| Formula | Space group | Theory | Result |
|---|---|---|---|
| IrTeBr | R3m | rVV10 | unit cell volume (hexagonal axes, Z = 3) 239.3 Å³ |
| monoclinic Mg₂Ge₂PBiAs₂ | C2, no. 5 | vdW-DF-cx | volume of the unit cell 426.8 Å³; number of atoms in the cell 16 |
| monoclinic Ag₂Ta₈O₂₁ (silver tantalum oxide) | C2/m, no. 12 | SevenNet-l3i5 (machine-learned potential) | unit cell volume (62 atoms) 723.5 Å³; volume per atom 11.67 Å³ |
| WPt3 | I4/mmm | MACE-MPA-0 (machine-learned potential) | cell volume 124.2 Å³; number of atoms in the cell 8; volume per atom 15.53 Å³ |